{"compound": "Ca2MgAl2", "space_group": "Immm, #71", "method": "DFT (r2SCAN)", "ρλ along the worst axis [×10⁻¹⁶ Ω m²]": 29.5}
{"compound": "YBiMoO6", "space_group": "P-31c", "method": "hybrid DFT (HSE06)", "calculated smallest valence-to-conduction band separation at the same k-point [eV]": 2.43, "calculated electronic band gap Eg with SOC included [eV]": 1.68, "calculated lowest direct energy gap with spin–orbit effects [eV]": 2.15}
{"compound": "BaCu6Si2", "space_group": "P4/mmm, #123", "method": "DFT (r2SCAN)", "ħω_p [eV]": 5.00, "root-mean-square Fermi velocity [×10⁵ m/s]": 6.67, "ρ·λ [×10⁻¹⁶ Ω m²]": 13.6, "lowest Drude plasma frequency [eV]": 3.09, "Drude plasma energy (maximum over directions) [eV]": 5.72, "ρ0λ along the best axis [×10⁻¹⁶ Ω m²]": 10.4}
{"compound": "Nb2NiSe4S2", "space_group": "C2/m, #12", "method": "r2SCAN+rVV10", "3d orbital population per Ni atom (occupied states)": 8.7, "occupied Ni 3d band centre relative to EF [eV]": -2.07, "4d orbital population per Nb atom (occupied states)": 4.0, "4p orbital population per Se atom (occupied states)": 4.3, "occupied Se 4p band centre relative to EF [eV]": -3.12, "3p orbital population per S atom (occupied states)": 4.4}
{"compound": "C11b tungsten disilicide", "method": "HSE06+SOC", "Sa (undoped, 300 K) [μV/K]": 4, "Sa (undoped, 600 K) [μV/K]": 9, "Sa (undoped, 900 K) [μV/K]": 14, "thermoelectric power of the undoped crystal parallel to the c axis at room temperature [μV/K]": -8, "thermoelectric power of the undoped crystal parallel to the c axis at 600 K [μV/K]": -15, "thermoelectric power of the undoped crystal parallel to the c axis at 900 K [μV/K]": -23}
{"compound": "CoGaSn", "space_group": "C2/m, #12", "method": "DFT (r2SCAN)", "ρλ along the worst axis [×10⁻¹⁶ Ω m²]": 45.0}
{"compound": "Bi2CuSbO6", "space_group": "P21/c", "system": "F on O's site, site 4e at 0.33 0.72 0.44", "method": "r2SCAN with HSE06 band edges", "remark": "further charges may be stable", "(+/-) charge transition level above the VBM [eV]": 1.96, "(+/-) charge transition level below the CBM [eV]": 0.92}
{"compound": "GaAsO4", "space_group": "C2221", "method": "DFT (r2SCAN)", "bulk modulus K [GPa]": 19}